Computed values

Ni3Al3Si (space group R-3m) by PBEsol+DMFT → electronic heat capacity coefficient γ 5.516 mJ/(mol K²)
AlB2-type CrB2 (space group No. 191), (10-11) facet, 3.9 Å thick layer by PBEsol+DMFT → electronic heat capacity coefficient γ 18.597 mJ/(mol K²)